Simulation summary

When Tl4CaU3O12 in No. 229 is calculated with hybrid DFT (HSE06), the calculated energy gap is 3.08 eV.
When Fe4Pt5Ga in No. 123 is calculated with DFT (r2SCAN), the electron occupation of the 3d subshell per iron atom is 6.5, the Fe 3d-band center vs. E_F (occupied states) is -3.35 eV, the electron occupation of the 5d subshell per platinum atom is 9.0, the Pt 5d-band center vs. E_F (occupied states) is -3.93 eV, the electron occupation of the 4s subshell per gallium atom is 1.0 and the Ga 4s-band center vs. E_F (occupied states) is -8.34 eV.